Simulation summary

compound, space group, functional, remark, result
tetragonal ordered Cu₂Te₀.₅Se₂.₅, #87, r²SCAN, -, unit cell volume 372.2 Å³; number of atoms in the cell 20
tetragonal Cd₃Pt₄In, #139, HSE, -, unit cell volume 274.3 Å³; number of atoms in the cell 16
tetragonal K₂OsO₂Cl₄, #139, LDA, -, unit cell volume (18 atoms) 374.8 Å³
trigonal SrCaAu₂Sn₂, #164, GGA-PBEsol, -, unit cell volume 148.3 Å³; number of formula units Z 1
orthorhombic CuCo₂O₂S₂, #74, SevenNet-0 (machine-learned potential), doubtful: it relaxed to a cell whose proportions differ from the given one's by over 8%, unit cell volume (Z = 4) 313.6 Å³
orthorhombic ZrNi₂Si₂, #69, PET-OMAD-S (machine-learned potential), -, unit cell volume 268.4 Å³; number of atoms in the cell 20
Ca3MgS4, Cmmm, r²SCAN, -, unit cell volume (16 atoms) 348.6 Å³
tetragonal GaSb, #123, r²SCAN, -, unit cell volume (4 atoms) 101.2 Å³